CoRh₂Se₂O₂ in #74; PBEsol+DMFT; Sommerfeld constant: 35.140 mJ/(mol K²)
YZrCo₂Zn in #44; r²SCAN; E_hull: 115 meV per atom; E_coh: 4.34 eV atom⁻¹; total density of states (TDOS) at E_F: 0.56 per eV per atom; Sommerfeld constant without mass enhancement: 6.55 mJ/(mol K²); calculated density: 7.09 g/cm3
La₂AlSn in #11; r²SCAN; E_hull: 36 meV per atom; E_coh: 4.40 eV atom⁻¹; total density of states (TDOS) at E_F: 0.44 per eV per atom; Sommerfeld constant without mass enhancement: 4.16 mJ/(mol K²); calculated density: 5.65 g/cm3; formation energy per atom including spin-orbit coupling: -0.723 eV atom⁻¹
SrIn₂Se₂ in #166; r2SCAN+rVV10, harmonic, at constant volume; harmonic heat capacity C_V at 298 K (r2SCAN): 122.5 J/(mol K)
orthorhombic neodymium cobaltite (NdCoO3); r2SCAN+U; C_V,m at 50 K: 12.5 J/(mol K); C_V,m at 100 K: 36.0 J/(mol K); C_V,m at 200 K: 75.0 J/(mol K); C_V,m at 298 K: 95.5 J/(mol K); C_V,m at 600 K: 116.0 J/(mol K); C_V,m at 1000 K: 121.5 J/(mol K)
AgSeBr₄ in #15; r2SCAN+rVV10; E_hull: 54 meV per atom; E_coh: 2.15 eV atom⁻¹; total density of states (TDOS) at E_F: 0.28 per eV per atom; Sommerfeld constant without mass enhancement: 4.02 mJ/(mol K²); calculated density: 4.90 g/cm3
MgRh₃B in #221; r²SCAN; E_hull: 48 meV per atom; E_coh: 5.26 eV atom⁻¹; total density of states (TDOS) at E_F: 0.64 per eV per atom; Sommerfeld constant without mass enhancement: 7.60 mJ/(mol K²); calculated density: 8.46 g/cm3
Mg₆Pd₂Ga in #71; r²SCAN; E_hull: 39 meV per atom; E_coh: 2.75 eV atom⁻¹; total density of states (TDOS) at E_F: 0.34 per eV per atom; Sommerfeld constant without mass enhancement: 7.11 mJ/(mol K²); calculated density: 4.09 g/cm3
Cu5Au in Cmmm; r²SCAN; E_hull: 8 meV per atom; E_coh: 3.84 eV atom⁻¹; total density of states (TDOS) at E_F: 0.30 per eV per atom; Sommerfeld constant without mass enhancement: 4.20 mJ/(mol K²); calculated density: 11.38 g/cm3; formation energy per atom including spin-orbit coupling: -0.028 eV atom⁻¹
MgPdAuGa in #216; r²SCAN; E_hull: 92 meV per atom; E_coh: 3.56 eV atom⁻¹; total density of states (TDOS) at E_F: 0.29 per eV per atom; Sommerfeld constant without mass enhancement: 2.72 mJ/(mol K²); calculated density: 10.44 g/cm3; formation energy per atom including spin-orbit coupling: -0.546 eV atom⁻¹
Y₂FeIn in #123; r²SCAN; E_hull: 168 meV per atom; E_coh: 4.04 eV atom⁻¹; total density of states (TDOS) at E_F: 0.69 per eV per atom; Sommerfeld constant without mass enhancement: 6.48 mJ/(mol K²); calculated density: 6.03 g/cm3
CaZrAl₄ in #216; r²SCAN; E_hull: 94 meV per atom; E_coh: 4.08 eV atom⁻¹; total density of states (TDOS) at E_F: 0.68 per eV per atom; Sommerfeld constant without mass enhancement: 9.54 mJ/(mol K²); calculated density: 3.47 g/cm3